Simulation summary

Compound & Space group & Theory & Remark & Energy of mixing from Bi2S2Te and Sb2S2Te in the R3m structure [meV/atom] \\
\hline
BiSbS2Te & Cm, No. 8 & r²SCAN0 & doubtful: it includes the strain energy of another functional's geometry & -1.446 \\